DFT results

crystal  symmetry  theory  cell volume V [Å³]  number of atoms in the cell
TiSn₃S₆Se₂  Cm  PET-MAD-S 1.6+D3(BJ) (machine-learned potential)  555.1  24